At the r²SCAN level, the (001) facet of Ba3Y2O6 [I4/mmm] shows a surface energy of 0.67 J/m2.